Simulation summary

HSE06+D3 run on AlInHgSe4 in No. 82 finished: volume of the unit cell (14 atoms) = 368.1 Å³